C₂PCl₉ (R3̄m) by r2SCAN+rVV10 shifted to the HSE06 gap => n∞ 1.87, high-frequency dielectric constant ε∞ 3.48, optical constant n at 589 nm 1.90, optical birefringence (λ → ∞) 0.115, birefringence Δn at 589 nm 0.118, νd 35
C18H12N6NiS4 (P-1) by r2SCAN+rVV10 shifted to the HSE06 gap => n∞ 2.01, high-frequency dielectric constant ε∞ 4.04, optical constant n at 589 nm 2.50, optical birefringence (λ → ∞) 0.405, birefringence Δn at 589 nm 1.055, direct absorption edge (α = 1 μm⁻¹) 2.12 eV
BaSr(CN₂)Cl₂ (Cm) by r2SCAN shifted to the HSE06 gap => n∞ 1.75, high-frequency dielectric constant ε∞ 3.07, optical constant n at 589 nm 1.78, optical birefringence (λ → ∞) 0.231, birefringence Δn at 589 nm 0.253, νd 38
CaTi₅O₁₁ (Pnma) by r2SCAN shifted to the HSE06 gap => n∞ 2.18, high-frequency dielectric constant ε∞ 4.73, optical constant n at 589 nm 2.25, optical birefringence (λ → ∞) 0.026, birefringence Δn at 589 nm 0.035, νd 23